| Compound | Space group | Method | Remark | Result |
|---|---|---|---|---|
| O5RuSr2 | No. 62 | DFT (r2SCAN) | In frozen waves, with the same functional and other k-points, the mode nearest to the one at 182i cm⁻¹ lies at 164i, so that frequency is doubtful | bulk modulus of elasticity 99 GPa |
| HgCdTe2 | Pna21 | r²SCAN+D3 | - | bulk modulus of elasticity 42 GPa; elastic shear modulus 13 GPa; modulus of elasticity 36 GPa |
| B6Co21Mn2 | No. 225 | DFT (r2SCAN) | - | bulk modulus of elasticity 203 GPa |